Computed values

| compound | space group | system | functional | remark | result |
|---|---|---|---|---|---|
| InAg₂Sr | P6₃/mmc | - | r²SCAN | - | absorption of a small sphere in water (400 to 700 nm) 36 μm²/μm³; absorption of a small sphere in water (700 to 1350 nm) 5.7 μm²/μm³ |
| InAgY₃ | Cmcm | - | r²SCAN | - | magnetic moment 0.00 μB per atom |
| NbSr₂N₃ | C2/c | S at the N position, Wyck. 8f, x/a = 0.17, y/b = 0.34, z/c = 0.37 | r2SCAN with HSE06 band edges | - | transition level above valence band (+1/0) 2.38 eV; transition level above valence band (0/-1) 2.82 eV |
| Bi₂Pd₇Ca | I4/mmm | - | r²SCAN | - | states at the Fermi level 0.23 per eV per atom |
| PtPd₇ | Fm3̄m | - | r²SCAN | - | magnetic moment 0.37 μB per atom |
| C₂₀H₁₄MnS₁₀ | P1̄ | - | HSE | - | computed band gap 0.20 eV |
| Fr2RaAm2O7 | I4/mmm | - | r2SCAN shifted to the HSE06 gap | - | computed onset above band gap 0.04 eV; onset of direct absorption at 10 per μm 3.74 eV; direct absorption at 589 nm 0.00 per μm; efficiency of an ideal solar cell 0.5 μm thick by direct absorption 7.1 % |
| melt-quenched amorphous Ni₀.₆₁Au₀.₂₂P₀.₁₇ | - | - | r²SCAN | a learned potential made the glass; the alloy has partly unmixed; this method failed its lab check | total thermal conductivity (600 K) 13.2 W/(m K) |
| WYN₃ | P2₁/m | W vacancy, Δμ from equilibrium with the host's decomposition products | r2SCAN with HSE06 band edges | - | formation energy with Fermi level at valence band top (charge +4) 2.56 eV; formation energy with Fermi level at valence band top (charge +3) 3.25 eV; formation energy with Fermi level at valence band top (charge +2) 2.94 eV; formation energy with Fermi level at valence band top (charge +1) 4.60 eV; formation energy with Fermi level at valence band top (charge 0) 6.32 eV; formation energy with Fermi level at valence band top (charge -1) 8.32 eV |
| Sc₅SiTe₄ | I4/m | (001) slab | r2SCAN+rVV10 | - | surface energy 0.61 J/m² |
| Cr₂Sc₄Si₃C₃ | C2/c | - | r²SCAN | - | nearest neighbours (Cr–C) 2.02 Å; nearest neighbours (Sc–C) 2.24 Å; nearest neighbours (Si–Si) 2.41 Å |
| IrNi | C2/m | - | r²SCAN | - | resistivity times mean free path along worst axis 9.78 ×10⁻¹⁶ Ω m² |
| ZnSrBaGe | Amm2 | - | MS-B86bl | - | density of states within about 0.2 eV of the Fermi level 0.652 states/eV per atom; mean Fermi velocity 2.214 10⁵ m/s |
| Rb2NpF7 | C2/c | 237Np Mössbauer spectrum | r²SCAN | - | isomer shift against NpAl2 (Np) -36 mm/s |
| F-43m InP(100) on I-42d MgSiAs2(001), fit 2 | - | - | HSE | not checked against measurements | valence offset (film less substrate) -0.11 eV; conduction offset (film less substrate) -0.48 eV |
| Al4SiO8 | C2/m | interstitial Al | r2SCAN with HSE06 band edges | further charges may be stable | unpaired electrons (charge +3) 0.00; unpaired electrons (charge +2) 1; unpaired electrons (charge +1) 0.00 |
| SnAgTi | F4̄3m | using the ScAgSn cell parameters | HSE | - | density of states within about 0.2 eV of the Fermi level 1.028 states/eV per atom; spin polarisation near the Fermi level 92.49 %; largest spin moment on one atom 1.085 μB |
| CaCuO2 | P4/mmm | Ta substituting for Cu, 1 in 8 | PBEsol+DMFT | - | largest lasting moment of a d shell in the paramagnet 0.547 μB; largest instantaneous moment of a d shell 0.904 μB |
| RuRh3In4 | Cmmm | - | r²SCAN | - | phonon-limited resistivity at 300 K along the best direction in r2SCAN, with any correction for spin-orbit coupling 4.09 μΩ cm |
| Ca6ZrSe8 | Fm-3m | - | r2SCAN and r2SCAN+rVV10 | - | highest polar longitudinal frequency 269 cm-1 |
| R-3m Bi2Te3(0001) on F-43m AlSb(111)B | - | - | r2SCAN+rVV10 with HSE06 band edges | - | valence offset (film less substrate) 0.0300 eV; conduction offset (film less substrate) -1.26 eV |
| VTi₄SiSb₂ | I4/mcm | - | r²SCAN | - | shear modulus 74.1 GPa; Young's modulus 186 GPa; Poisson ratio 0.26; density 6.31 g/cm³; hydrostatic bulk modulus 128 GPa; universal anisotropy index 0.18 |
| Al2SnTe | I-42d | (101) surface, ending in half a plane of Al over Te, from the bulk band edges | r2SCAN+rVV10 | - | surface ionization energy 4.79 eV |
| Be(0001) [P6₃/mmc]/SrTiO₃(110) [Pm3̄m] junction | - | - | r2SCAN+rVV10 | this method failed a lab check: work of separation | work of separation 1.42 J/m² |
| Pd₃ZrSc₂ | Cmmm | - | r²SCAN | - | plasma frequency 5.39 eV; rms Fermi velocity 4.97 ×10⁵ m/s; resistivity times mean free path 8.99 ×10⁻¹⁶ Ω m²; lowest plasma frequency 4.87 eV; highest plasma frequency 5.65 eV; resistivity times mean free path along best axis 8.15 ×10⁻¹⁶ Ω m² |
| CuRhV₆ | Pm3̄ | - | r²SCAN | - | plasma frequency 2.96 eV; rms Fermi velocity 2.24 ×10⁵ m/s; resistivity times mean free path 14.2 ×10⁻¹⁶ Ω m² |
| Sr₆S₅ | C2/m | - | r2SCAN+rVV10 | - | nearest neighbours (Sr–S) 3.00 Å |
| alpha-AlF₃ | - | Mg at the Al position | HSE | further charges may be stable | emission width at 300 K (electron capture at charge 0) 1.06 eV |
| NbCaSbO₆ | P3̄1c | at a temperature of 300 K | r²SCAN | - | frequency below which heat is carried (50%) 63 cm-1; frequency below which heat is carried (90%) 180 cm-1 |
| GeP₂Se₆ | R3 | - | r2SCAN+rVV10 and r2SCAN | - | strongest Raman line 154 cm-1; strongest Raman line percent of area 57; strongest Raman line efficiency 43000 ×10⁻⁹ per cm per sr; total Raman efficiency 75000 ×10⁻⁹ per cm per sr; mean electronic permittivity 9.81 |
| Zn3Ge2Se4S3 | C2221 | - | r²SCAN | - | computed least direct gap 2.23 eV |
| BiCm3Ru4O14 | C2 | - | r²SCAN | - | volume 12.6 Å³ per atom |